Computed values

Calculations on the vanadium iron silicide VFe14Si (Cmmm) with DFT-r2SCAN yield a V-3d N(E_F) per eV per V atom of 0.42, a Fe-3d N(E_F) per eV per Fe atom of 0.49 and a Si-3p N(E_F) per eV per Si atom of 0.20.
With DFT-r2SCAN, we obtain for the lanthanum iron antimonide La2Fe4Sb5 (Cm) a La-5d N(E_F) per eV per La atom of 0.35, a La-4f N(E_F) per eV per La atom of 0.083, a Fe-3d N(E_F) per eV per Fe atom of 0.67, a Sb-5s N(E_F) per eV per Sb atom of 0.023 and a Sb-5p N(E_F) per eV per Sb atom of 0.19.
With DFT-r2SCAN, we obtain for intermetallic Gd2Ni2Sn (Cmmm) a Gd-5d N(E_F) per eV per Gd atom of 0.59, a Gd-4f N(E_F) per eV per Gd atom of 0.038, a Ni-3d N(E_F) per eV per Ni atom of 0.54, a Sn-5s N(E_F) per eV per Sn atom of 0.039 and a Sn-5p N(E_F) per eV per Sn atom of 0.54.
With DFT-r2SCAN, we obtain for Ta5WMo4 (P4/mmm) a Ta-5d N(E_F) per eV per Ta atom of 0.41, a W-5d N(E_F) per eV per W atom of 0.65 and a Mo-4d N(E_F) per eV per Mo atom of 0.63.
Calculations on intermetallic Ta2VMn (P4/mmm) with DFT-r2SCAN yield a Ta-5d N(E_F) per eV per Ta atom of 0.44, a V-3d N(E_F) per eV per V atom of 1.00 and a Mn-3d N(E_F) per eV per Mn atom of 0.43.
With DFT-r2SCAN, we obtain for Ni3Sb2S2 (C2/m) a Ni-3d N(E_F) per eV per Ni atom of 0.28, a Sb-5s N(E_F) per eV per Sb atom of 0.031, a Sb-5p N(E_F) per eV per Sb atom of 0.30 and a S-3p N(E_F) per eV per S atom of 0.18.
Calculations on Y3SnS6 (Cmc21) with DFT-r2SCAN yield an Y-4d N(E_F) per eV per Y atom of 0.058, a Sn-5s N(E_F) per eV per Sn atom of 0.34, a Sn-5p N(E_F) per eV per Sn atom of 0.064 and a S-3p N(E_F) per eV per S atom of 0.095.
Calculations on Ti4BC2 (Cmcm) with DFT-r2SCAN yield a Ti-3d N(E_F) per eV per Ti atom of 0.78, a B-2p N(E_F) per eV per B atom of 0.22 and a C-2p N(E_F) per eV per C atom of 0.078.
With DFT-r2SCAN, we obtain for the strontium cobalt silicide SrCo2Si (R-3m) a Sr-4d N(E_F) per eV per Sr atom of 0.11, a Co-3d N(E_F) per eV per Co atom of 0.30 and a Si-3p N(E_F) per eV per Si atom of 0.23.
Calculations on intermetallic AgAuAl (Cmcm) with DFT-r2SCAN yield an Ag-4d N(E_F) per eV per Ag atom of 0.043, an Au-5d N(E_F) per eV per Au atom of 0.072 and an Al-3p N(E_F) per eV per Al atom of 0.28.
With DFT-r2SCAN, we obtain for NiGeP (P2_1/c) a Ni-3d N(E_F) per eV per Ni atom of 0.13, a Ge-4s N(E_F) per eV per Ge atom of 0.021, a Ge-4p N(E_F) per eV per Ge atom of 0.085 and a P-3p N(E_F) per eV per P atom of 0.11.
Calculations on intermetallic BaAg3Au (I4mm) with DFT-r2SCAN yield a Ba-5d N(E_F) per eV per Ba atom of 0.48, an Ag-4d N(E_F) per eV per Ag atom of 0.031 and an Au-5d N(E_F) per eV per Au atom of 0.049.